Computed values

compound & space group & case & functional & result \\
\hline
Ca$_{2}$HfO$_{4}$ & Pbca & - & DFT-r2SCAN & rms displacement of O along the a axis at 298 K 0.086 angstrom; root mean square displacement (RMSD) of O along the crystallographic b axis at 298 K 0.087 angstrom; O c-axis RMS displacement at 298 K 0.084 angstrom \\
Mo$_{3}$MnIr$_{4}$ & Cmmm & same cell size and shape as V$_{3}$MnIr$_{4}$ & DFT-PBEsol & DOS within ~0.2 eV of E$_{F}$ 0.595 states/eV per atom; DOS spin polarization near E$_{F}$ 6.78 %; highest spin moment of any atom 1.739 μB \\
Cu$_{2}$ZnSiS$_{4}$ & Pmn2$_{1}$ & - & DFT-HSE06 & magnetization M 0.00 μB/atom \\
KGaH$_{2}$ & Cmcm & - & r2SCAN + spin-orbit coupling & intrinsic S at 900 K -202 μV/K \\
MgLa$_{2}$Co$_{2}$ & Cmmm & uniaxially strained by -1.2% along [001] & DFT-r2SCAN & DOS within ~0.2 eV of E$_{F}$ 0.753 states/eV per atom; DOS spin polarization near E$_{F}$ -21.51 %; highest spin moment of any atom 1.347 μB \\
HfFe$_{6}$Ga$_{6}$ & Immm & - & DFT-r2SCAN & modulus of elasticity in shear 77.8 GPa; elastic modulus 197 GPa; Poisson's coefficient ν 0.26; density 8.60 g/cm³; bulk modulus under hydrostatic loading 139 GPa; universal anisotropy 0.41 \\
Ba$_{2}$La$_{3}$Cu$_{2}$CmO$_{10}$ & Amm2 & - & r2SCAN shifted to the HSE06 gap & long-wavelength limit of the optical refractive index n$_{∞}$ 2.08; high-frequency relative permittivity 4.32; real refractive index (589 nm) 2.13; long-wavelength birefringence 0.028; 589 nm birefringence 0.042; Abbe's number 30 \\
Rb$_{2}$CaSnO$_{4}$ & I$\bar{4}$ & - & DFT-r2SCAN & volume 20.4 A^3/atom \\
ordered ZnSe$_{0.25}$S$_{0.75}$ & P$\bar{4}$3m & electron transport & HSE06 + spin-orbit coupling & thermoelectric power at 900 K and a carrier density of 1e+18 cm⁻³ -428 μV/K; thermoelectric power at 900 K and a carrier density of 1e+19 cm⁻³ -236 μV/K; thermoelectric power at 900 K and a carrier density of 1e+20 cm⁻³ -86 μV/K \\
Sr3Cu4Si4 & Immm & - & DFT-r2SCAN & real part of the dielectric function at 633 nm -1.3; dielectric loss factor ε″ at 633 nm wavelength 9.1 \\
SrHf(PO4)2 & P-3 & - & DFT-r2SCAN & ratio of bulk to shear moduli (K/G) 1.13; longitudinal speed of sound 4.20 km/s; S-wave velocity V$_{S}$ 2.68 km/s; Debye velocity 2.94 km/s; Θ$_{D}$ 366 K; minimum lattice thermal conductivity κ$_{min}$ 0.93 W/m·K \\
SrO$_{2}$ & - & slab cut parallel to the (100) plane, approximately 10 Å thick & rMS-RPBEl & calculated minimum direct energy gap 2.874 eV \\